Computed values

| Crystal | Symmetry | Theory | Result |
|---|---|---|---|
| intermetallic V2Ru3Zn | P4/mmm, #123 | DFT-HSE06 | conventional cell volume (6 atoms) 79.61 Å³; volume per atom 13.27 Å³ |
| NaBaN (sodium barium nitride) | P-1, #2 | r2SCAN+rVV10 | conventional cell volume (6 atoms) 199.0 Å³ |
| Mn4Al11 | P-1 | DFT-r2SCAN | conventional cell volume (Z = 1) 213.5 Å³ |
| intermetallic Ta3Nb5Mo4 | I4/mmm, #139 | DFT-r2SCAN | conventional cell volume 410.6 Å³; number of atoms in the cell 24 |
| Ba3Mg2Cu2Bi4 | P-3m1 | Hartree-Fock | conventional cell volume 399.8 Å³; number of atoms in the cell 11 |
| MgHgSe2 (magnesium mercury selenide) | R3m, #160 | PET-OMat-S (machine-learned potential) | conventional cell volume (hexagonal axes) 345.7 Å³; number of formula units Z 3; volume per atom 28.81 Å³ |
| intermetallic TiTa2Nb3 | P4/mmm, #123 | DFT-HSE06 | conventional cell volume 106.7 Å³; number of atoms in the cell 6 |
| Fe3Al | Fm-3m | DFT-HSE06 | conventional cell volume (Z = 4) 203.5 Å³; volume per atom 12.72 Å³ |
| Mg2Ag6In | I4/mmm | DFT-r2SCAN | conventional cell volume 326.3 Å³; number of atoms in the cell 18 |
| Rb3CsBr2I2 | I4mm, #107 | DFT-PBEsol | conventional cell volume 620.8 Å³; number of formula units Z 2 |
| SbO(PO4) | C2/c | DFT-r2SCAN | conventional cell volume (Z = 4) 348.9 Å³; volume per atom 12.46 Å³ |
| RbBaInTe3 (rubidium barium indium telluride) | Cmcm, #63 | r2SCAN+rVV10 | conventional cell volume 996.0 Å³; number of formula units Z 4; volume per atom 41.50 Å³ |
| intermetallic Mg2Zr | I4/mmm, #139 | DFT-r2SCAN | conventional cell volume (6 atoms) 133.9 Å³; volume per atom 22.32 Å³ |
| intermetallic Co3Pt3NiSn | Amm2, #38 | DFT-PBEsol | conventional cell volume 215.0 Å³; number of atoms in the cell 16; volume per atom 13.44 Å³ |
| TiZrHf2HgCaSr2O12 | P1, #1 | DFT-r2SCAN | conventional cell volume (Z = 1) 258.0 Å³ |
| Al4GaAsSb4 | Imm2, #44 | PET-OMAD-S+D3(BJ) (machine-learned potential) | conventional cell volume (20 atoms) 536.6 Å³ |
| Zn3CdS3Se | R3m, #160 | r2SCAN+rVV10 | conventional cell volume (hexagonal axes) 514.9 Å³; number of formula units Z 3; volume per atom 21.45 Å³ |
| NiGe2 (nickel germanide) | Fm-3m, #225 | DFT-r2SCAN | conventional cell volume (Z = 4) 183.0 Å³ |
| SnSi3O8 | P2/m, #10 | DFT-PBEsol | conventional cell volume (12 atoms) 107.1 Å³ |
| In2Cu2Co2TiZr | P-4m2, #115 | DFT (LDA) | conventional cell volume 114.3 Å³; number of formula units Z 1; volume per atom 14.29 Å³ |
| intermetallic MnCuHg2 | P4/mmm, #123 | MACE-MPA-0 (machine-learned potential) | conventional cell volume 70.64 Å³; number of atoms in the cell 4 |
| intermetallic MnAl | Cmcm, #63 | DFT-PBEsol | conventional cell volume 104.9 Å³; number of formula units Z 4; volume per atom 13.12 Å³ |
| Ti3Sn5O16 | C2 | DFT-r2SCAN | conventional cell volume (Z = 2) 544.0 Å³; volume per atom 11.33 Å³ |
| YWN3 (yttrium tungsten nitride) | C2/c, #15 | DFT-HSE06 | conventional cell volume (40 atoms) 609.9 Å³; volume per atom 15.25 Å³ |
| Ti5NiSb3 (titanium nickel antimonide) | P6_3/mcm, #193 | DFT-r2SCAN | conventional cell volume 312.1 Å³; number of formula units Z 2 |
| TaZrWMo | F-43m | PET-OMAD-S (machine-learned potential) | conventional cell volume (16 atoms) 274.3 Å³; volume per atom 17.15 Å³ |
| Y3TiO (yttrium titanium oxide) | Pm-3m, #221 | DFT-PBEsol | conventional cell volume (5 atoms) 104.7 Å³ |
| PdTeSe | P3m1, #156 | PBE+D3(BJ) | conventional cell volume 64.35 Å³; number of atoms in the cell 3; volume per atom 21.45 Å³ |
| Cu3AsP | P4/nmm, #129 | r2SCAN+rVV10 | conventional cell volume (10 atoms) 146.0 Å³; volume per atom 14.60 Å³ |
| ThSb2 (thorium antimonide) | P4/nmm, #129 | PET-OMat-S (machine-learned potential) | conventional cell volume (Z = 2) 179.2 Å³ |
| CuSb2GaSe5 | P3m1, #156 | rVV10 | conventional cell volume (Z = 1) 217.2 Å³ |
| RbPbRhF6 | F-43m | DFT-HSE06 | conventional cell volume (36 atoms) 549.1 Å³; volume per atom 15.25 Å³ |